DFT results

* tetragonal CsN3 (space group I4/mcm), (112) surface: r2SCAN surface energy 0.15 J/m²
* C5H4O4 (space group Cmcm, orthorhombic): r2SCAN and r2SCAN+rVV10 max. polar LO freq. 3243 cm-1
* Ta4Nb2Mo3W3 (space group R-3m, rhombohedral), (1,1) superlattice: HSE06 mean atomic volume 17.4 A^3/atom
* Ta3VW4 (space group P4/mmm, tetragonal): r2SCAN bulk modulus B 256 GPa
* double perovskite Ba2CaTeO6, V_O: r2SCAN with HSE06 band edges (remark: further charges may be stable) PL band width W(300 K) for electron capture by the +1 state 0.73 eV
* Fe4CoRhSi2 (space group P-4m2): r2SCAN reflectance at 450 nm 54 %, reflectance at 550 nm 57 %, reflectance at 633 nm 61 %, reflectance at 650 nm 61 %
* NbAu2 (space group P6/mmm, hexagonal), vanadium atom occupying a Nb lattice site, 1 out of 9: PBEsol+SOC density of electronic states g(E) within roughly 0.4 eV on either side of the Fermi level 0.453 states/eV per atom, maximum atom-resolved spin moment 1.260 μB, maximum on-site orbital magnetic moment (absolute value) 0.012 μB
* Tl2AlPu3O12 (space group C2/m): r2SCAN DOS effective mass md* of the conduction band 2.7 m_e, CB effective density of states at room temperature 1.1e+20 per cm³, E(next same-spin CB) − E(lowest CB) 0.06 eV, separation between Ec↑ and Ec↓ 0.22 eV, hole mass 28 m_e, m*_DOS,h 16 m_e